With r²SCAN, we obtain for La2Pt2Al (Immm) (on the lattice of La2Ni2Al) a lowest zone-centre optic mode frequency (negative when imaginary) of 82.93 cm⁻¹. Calculations on the complex formed by substitutional As and substitutional Pt in diamond cubic elemental silicon with HSE (remark: another spin is within 0.1 eV) yield a magnetic moment (q = -1) of 2 μ_B. Calculations on Mn4Fe3Ga2 (P-1) with r²SCAN yield a bulk modulus B0 of 104 GPa. With GFN1-xTB (tight binding), we obtain for B4P3Sb (Amm2) (under uniaxial strain of +1.5% in the [001] direction) a calculated lowest direct bandgap of 1.171 eV. Calculations on C8H10F3N3O3 (P-1) with r²SCAN+rVV10 yield an elastic constant C45 of -1.7 GPa, an elastic constant C46 of 0.0 GPa and an elastic constant C56 of -1.4 GPa. With r²SCAN, we obtain for PdGa4 (P-421c) a Drude plasma energy ħΩ_p of 6.12 eV, a root-mean-square Fermi velocity of 8.70 ×10⁵ m/s, a ρ0λ product of 12.2 ×10⁻¹⁶ Ω m², a minimum plasma energy ħω_p of 4.90 eV, a largest intraband plasma frequency of 6.64 eV and a ρλ product along the best axis of 10.4 ×10⁻¹⁶ Ω m². Calculations on Sc3S4 (Cmmm) with r²SCAN-L yield a DOS within ~0.2 eV of EF of 0.283 states/eV per atom. With HSE, we obtain for Bi substituting for Sb (site 2 of 3) in In5AlSb6 (P-4m2) (1 in 24) an energy of substitution of 0.42 eV. With r²SCAN, we obtain for La2HfSe5 (Pnma) a maximum phonon frequency of 222 cm⁻¹, a highest zone-centre LO frequency of 222 cm⁻¹, an average phonon frequency ⟨ω⟩ of 128 cm⁻¹, a Debye temperature from the first moment of the phonon density of states of 246 K, a largest gap in the vibrational density of states (VDOS) of 0 cm⁻¹ and a zero-point energy of 23.9 meV atom⁻¹. Calculations on Sn on In's site in Ag2InGaTe4 (I-4) with HSE yield a donor level (+1/0) above Ev of 0.91 eV and a donor level (+1/0) below Ec of 0.22 eV. Calculations on 4H-ZnS (P63mc) with HSE yield a calculated bandgap energy of 3.32 eV. Measurements on ZnS (P63mc) find a band gap of 3.85 eV (4H). With r²SCAN+rVV10, we obtain for ZrTe4 (P4/mcc) a bulk resistivity times mean free path along the axis where the product is largest of 68.6 ×10⁻¹⁶ Ω m². With r²SCAN, we obtain for the HfO2–crystalline Mo3Ru interface, with 2 O/nm² at the interface (remark: a learned potential made the glass; this method failed its lab check) an effective work function (EWF) of 4.426 eV. With r²SCAN, we obtain for ZrPN3 (C2/c) (T = 600 K) a single-grain lattice thermal conductivity κl (a axis, 100 nm grain) of 2.8 W/m-K, a κL along b in a single 100 nm grain of 2.6 W/m-K and a κL along c in a single 100 nm grain of 5.1 W/m-K. Calculations on Zn3TeO6 (trizinc tellurate) (R3) with r²SCAN yield a mh (∥ ab) of 2.8 mₑ and a hole effective mass along c of 6.9 mₑ. Calculations on a nanosheet of USb2O6 (C2/m) (thickness of 2 layers) with rVV10 yield a cleaving energy of 0.67 J/m².